First-principles data

orthorhombic disodium disilicate [Cmme, orthorhombic] | r2SCAN meta-GGA | unit cell volume: 520.2 Å³ | number of formula units Z: 4